DFT results

- strontium lanthanum mercury selenide (SrLa₄HgSe₈) in I4̄: PET-MAD-S 1.6 (machine-learned potential) volume of the unit cell 762.0 Å³, number of formula units Z 2